[HSE] delafossite CuFeO2 (R-3m): computed direct gap E_g^dir = 1.88 eV
[GGA-PBEsol] Cd3PbSe4 (Pmmm): ΔE_f = -0.48 eV/atom